First-principles data

r2SCAN predicts that Sc₂Y₃ in R3̄m has a DOS at the Fermi level of 1.12 per eV per atom.
r2SCAN predicts that LiZnAsO4·H2O in Pna21 has a modulus of rigidity (G) of 20.9 GPa, an E-modulus of 52.6 GPa, a Poisson's ratio of 0.26, a crystallographic density D_x of 3.29 g/cm^3, a bulk modulus of 35.4 GPa and an A^U of 0.38.